First-principles data

| formula | space group | method | result |
|---|---|---|---|
| ScV2N | P4/nmm | r²SCAN | volume of the conventional unit cell 405.4 Å³; number of formula units Z 8; volume per atom 12.67 Å³ |
| Ag2HfCl6 | R-3 | r2SCAN+D3(BJ) | volume of the unit cell (hexagonal axes, Z = 3) 644.3 Å³ |
| Ba5SnTe6 | C2/m | r2SCAN+rVV10 | volume of the unit cell (Z = 2) 992.6 Å³ |
| NaLi2DyI6 | C2 | r2SCAN+rVV10 | volume of the conventional unit cell 730.2 Å³; number of atoms in the cell 20; volume per atom 36.51 Å³ |